Computed values

Crystal & Space group & Case & Theory & Remark & Result & experiment \\
\hline
Bi3TiNbO9 & P21 & - & r2SCAN meta-GGA & - & rms displacement along one axis at 0 K (Bi) 0.035 Å; rms displacement along one axis at 0 K (Ti) 0.039 Å; rms displacement along one axis at 0 K (Nb) 0.033 Å; rms displacement along one axis at 0 K (O) 0.060 Å & - \\
KRbGeI$_{4}$ & Cmcm, no. 63 & - & HSE06 hybrid DFT & doubtful: the cell and its end members may not have kept one structure & energy of mixing from Rb2GeI4 and K2GeI4 in the I4/mmm structure 0.793 meV/atom & - \\
MgSc2TaS6 & Imma & - & r2SCAN+rVV10 & - & formation energy -1.8 eV/atom & - \\
SrNi4B & P6/mmm & (11-22) surface, no spin & r2SCAN meta-GGA & - & surface energy 1.5 J/m2 & - \\
lanthanum nickel silicide La$_{2}$NiSi$_{3}$ & Fmmm, no. 69 & - & r2SCAN meta-GGA & - & states at the Fermi level per eV per atom of its element (La 5d) 1.05; states at the Fermi level per eV per atom of its element (La 4f) 0.075; states at the Fermi level per eV per atom of its element (Ni 3d) 0.56; states at the Fermi level per eV per atom of its element (Si 3p) 0.26 & - \\
ScZr2Cu & I4/mmm & - & r2SCAN meta-GGA & - & states at the Fermi level per eV per atom of its element (Sc 3d) 0.80; states at the Fermi level per eV per atom of its element (Zr 4d) 1.19; states at the Fermi level per eV per atom of its element (Cu 3d) 0.12 & - \\
Ir4Cu & I4/m & (101) surface, 12.8 Å film & DFT (PBEsol) & - & work function 5.0 eV & - \\
K2ZrSi3O9·H2O & P212121 & - & r2SCAN meta-GGA & - & electrons per atom (filled shells, K 3p) 6.0; band centre from the valence band top (filled shells, K 3p) -11.05 eV; electrons per atom (filled shells, Zr 4d) 1.7; band centre from the valence band top (filled shells, Zr 4d) -2.85 eV; electrons per atom (filled shells, H 1s) 0.4; band centre from the valence band top (filled shells, H 1s) -5.95 eV & - \\
half-Heusler TiPdSn & F-43m & electrons & HSE06 with spin–orbit coupling & - & Seebeck coefficient at 900 K (doping 1e+18 per cm³) -129 μV/K; Seebeck coefficient at 900 K (doping 1e+19 per cm³) -373 μV/K; Seebeck coefficient at 900 K (doping 1e+20 per cm³) -320 μV/K; Seebeck coefficient at 900 K (doping 1e+21 per cm³) -146 μV/K & - \\
Y-Rh-Sn compound Y$_{2}$RhSn & P4/mmm, no. 123 & 119Sn Mössbauer spectroscopy & r2SCAN meta-GGA & - & isomer shift against CaSnO3 or SnO2 (Sn) 2.06 mm/s; quadrupole splitting (Sn) 1.40 mm/s; field gradient Vzz (Sn) -16.9 ×10²¹ V/m²; field gradient's asymmetry (Sn) 0.00 & - \\
In$_{5}$GaN$_{2}$Bi$_{4}$ & C2, no. 5 & - & rVV10 & doubtful: it includes the strain energy of another functional's geometry & formation energy 0.2 eV/atom & - \\
SrZn3 & Cmcm & - & r2SCAN meta-GGA & - & field gradient Vzz (Sr) 5.77 ×10²¹ V/m²; field gradient's asymmetry (Sr) 0.28; quadrupole coupling size (Sr) 42.5 MHz; highest NQR line (Sr) 7.04 MHz & - \\
YScGe2 & Amm2 & - & DFT-LDA & - & density of states within about 0.2 eV of the Fermi level 0.508 states/eV per atom; mean Fermi velocity 4.438 10⁵ m/s & - \\
sodalite-type Li$_{4}$Be$_{3}$(AsO$_{4}$)$_{3}$Cl & - & - & r2SCAN meta-GGA & - & field gradient's asymmetry (As) 0.00; quadrupole coupling size (As) 4.49 MHz; highest NQR line (As) 2.25 MHz; field gradient Vzz (O) 12.9 ×10²¹ V/m²; field gradient's asymmetry (O) 0.30; quadrupole coupling size (O) 7.96 MHz & - \\
La-Co-Au compound La$_{8}$CoAu$_{2}$ & C2/m, no. 12 & - & r2SCAN meta-GGA & - & net magnetic moment 0.1 μB/atom & - \\
calcium nickel germanide Ca$_{3}$Ni$_{2}$Ge$_{4}$ & C2/m, no. 12 & - & r2SCAN meta-GGA & - & shear modulus 40.6 GPa; Young's modulus 102 GPa; Poisson ratio 0.25; density 4.96 g/cm³; hydrostatic bulk modulus 67.7 GPa; universal anisotropy index 0.46 & - \\
Ge(SO3)2 & P21/c & Dy on Ge's site & r2SCAN with HSE06 band edges & further charges may be stable & zero phonon line (electron capture at charge 0) 2.77 eV; relaxation energy (electron capture at charge 0) 1.70 eV; emission peak if radiative (electron capture at charge 0) 1.07 eV; emission width at 300 K (electron capture at charge 0) 0.85 eV & - \\
CaAlB$_{3}$O$_{7}$ & Cmme, no. 67 & (201) face, O termination above 2 B, a half-occupied layer of Ca, 2 O and 2 O, from the bulk band edges & HSE06 hybrid DFT & - & surface ionization energy 7.5 eV & - \\
barium palladium copper silicide BaPdCuSi$_{2}$ & I$\bar{4}$m2, no. 119 & - & r2SCAN meta-GGA & - & bulk modulus 67 GPa & - \\
rhombohedral chromium(III) selenide & R$\bar{3}$, no. 148 & - & r2SCAN meta-GGA & - & net magnetic moment 1.2 μB/atom & - \\
HgMoO$_{4}$ (mercury(II) molybdate) & C2/c, no. 15 & - & r2SCAN meta-GGA & - & mean phonon frequency (Hg) 96 cm-1; mean phonon frequency (Mo) 271 cm-1; mean phonon frequency (O) 438 cm-1 & - \\
VCl$_{3}$ (vanadium(III) chloride) & P$\bar{1}$, no. 2 & 600 K & r2SCAN+U+rVV10 & - & frequency below which heat is carried (50%) 52 cm-1; frequency below which heat is carried (90%) 141 cm-1 & - \\
Sr-Mg-Pd compound SrMgPd & Pnma, no. 62 & - & r2SCAN meta-GGA & - & states at the Fermi level per eV per atom of its element (Sr 4d) 0.46; states at the Fermi level per eV per atom of its element (Pd 4d) 0.091 & - \\
GaP(110) (F$\bar{4}$3m)/Ge(110) (Fd$\bar{3}$m) heterointerface & - & - & HSE06 hybrid DFT & this method missed its lab check & conduction offset (film less substrate) 0.38 eV & the interface of Ge with GaP: conduction band offset = 0.77 eV (in size, (110) face, amorphous Ge on GaP(110), photoemission) \\